Calculations on P6/mmm TaB2(10-12) on P63/mmc AuSn(10-11) with r2SCAN+rVV10 yield a separation work of 2.87 J/m^2 and a minimum atom–atom distance between film and substrate of 2.16 Å. With r2SCAN+rVV10, we obtain for Pm-3m ErMg(100) on Pm-3n V3Sn(100) a separation work of 2.86 J/m^2, a minimum atom–atom distance between film and substrate of 2.64 Å and a work function of ErMg minus that of V3Sn of -0.63 eV. Calculations on the hydrogen interstitial in Rb2Pt3S4 (rubidium platinum sulfide) [Fmmm, #69] with DD-RSH-CAM yield a (0/+1) level relative to the valence band maximum of 2.00 eV, a (0/+1) level's depth below the conduction band minimum of 1.04 eV, a (-1/0) level relative to the valence band maximum of 2.72 eV and a (-1/0) level's depth below the conduction band minimum of 0.32 eV. With r²SCAN, we obtain for Ca2NI [P63/mmc, #194] a convex hull distance ΔE_hull of 0.0 meV/atom, an atomisation energy per atom of 3.93 eV atom⁻¹, a crystal density of 4.03 g/cc and an E_form (SOC) of -1.372 eV atom⁻¹. Calculations on ordered Hf0.5Ti1.5Ru [P4/mmm, #123] with r²SCAN yield an average Hf Bader charge of -0.24 e, an average Ti Bader charge of 1.14 e and an average Ru Bader charge of -1.59 e. With GGA-PBEsol, we obtain for Rb4SnPbAs4 (rubidium tin lead arsenide) [I222, #23] a calculated band-gap energy of 0.55 eV. With r²SCAN, we obtain for Cr3Pd12Cu intermetallic [P4/mmm, #123] an electron occupation of the 3d subshell per chromium atom of 4.8, an occupied Cr 3d band center relative to the Fermi level of -1.85 eV, an electron occupation of the 4d subshell per palladium atom of 9.3, an occupied Pd 4d band center relative to the Fermi level of -2.78 eV, an electron occupation of the 3d subshell per copper atom of 9.8 and an occupied Cu 3d band center relative to the Fermi level of -2.01 eV. Calculations on molybdenum triiodide [P63/mcm, #193] (evaluated at temperature T = 300 K) with r2SCAN+U+rVV10 yield a lattice thermal conductivity along the a axis of 0.59 W/mK, a κ_L along b of 0.59 W/mK and a lattice thermal conductivity along the c axis of 7.0 W/mK. With r2SCAN+U ΔSCF, scaled to measurement, we obtain for orthorhombic lanthanum lutetium oxide an energy of the first 4f→5d absorption band of Ce³⁺ of 3.84 eV and a Ce³⁺ 5d → 4f emission band position of 3.35 eV. With r2SCAN+rVV10, we obtain for Fm-3m Ag(111) on P-3m1 Nd2O3(0001) a minimum atom–atom distance between film and substrate of 2.58 Å and an interface dipole of 0.928 eV. Calculations on strontium nickelate [R-3m, #166] with r²SCAN yield an atomic volume of 11.0 Å³ per atom. Calculations on the (11-20) face of ThMnCo4 intermetallic [P-6m2, #187] with r²SCAN yield a vacuum work function of 3.87 eV. Calculations on Hf2PdSb3 (hafnium palladium antimonide) [P-4m2, #115] with TPSS yield a formation energy of -0.51 eV atom⁻¹. Calculations on K2Pd(SeO4)2 [P-1] with r²SCAN yield a convex hull distance ΔE_hull of 0.0 meV/atom, an atomisation energy per atom of 3.71 eV atom⁻¹ and a crystal density of 3.26 g/cc. Calculations on RbBe2PuCl8 (rubidium beryllium plutonium chloride) [R-3, #148] with r2SCAN+U yield a formation energy of -2.00 eV atom⁻¹. Calculations on the Mössbauer signal from 119Sn nuclei in NiPt2Sn4 intermetallic [R-3m, #166] with r²SCAN yield an average Mössbauer isomer shift (IS) referenced to CaSnO3 or SnO2 of 1.91 mm/s. Calculations on a neutral silver antisite on the indium site in Mg3AgIn intermetallic [Pm-3m, #221] (30 atoms/cell) with GGA-PBEsol yield a density of states within about 0.4 eV of the Fermi energy of 0.332 states/eV per atom. Calculations on Hf2ZrSiC4 [P3m1] with r²SCAN yield an a-axis length of 3.506 Å and a length of lattice vector c of 10.98 Å. With GGA-PBEsol, we obtain for InYO2 (indium yttrium oxide) [P63/mmc, #194] a compression modulus of 111 GPa. Calculations on an α-Th(111)/cubic LaP(100) stack with r2SCAN+rVV10 yield a minimum atom–atom distance between film and substrate of 3.01 Å. Calculations on CaCl2-type calcium bromide [Pnnm, #58] with r2SCAN+rVV10 yield an rms atomic displacement of calcium per Cartesian direction at 298 K of 0.138 Å and an rms atomic displacement of bromine per Cartesian direction at 298 K of 0.160 Å. With PBEsol+SOC, we obtain for Sc5CoGa4 intermetallic [P4/mmm, #123] (biaxially strained by -3% in the (001) plane) a calculated band-gap energy of 0.00 eV. Experimentally, B (phase not stated) has a cohesive energy of 5.81 eV per atom (atomization enthalpy at 298 K). With AFQMC on cohesion (with the RPA's size correction), we obtain for α-rhombohedral boron an AFQMC cohesive energy of 5.97 eV atom⁻¹ and a correlation share of E_coh of 27 %. Calculations on chalcopyrite SnCdSb2 with r²SCAN yield a crystal density of 5.63 g/cc, a signed distance to the hull of all other phases (positive above) of -27 meV/atom, an atomisation energy per atom of 2.45 eV atom⁻¹ and a N(E_F) of 0.00 per eV per atom.